DFT results

We ran PET-OMat-S (machine-learned potential) on C4Hf3NZr2 [Cm, No. 8] and found that its volume of the conventional unit cell is 251.6 Å³ and its number of atoms in the cell is 20.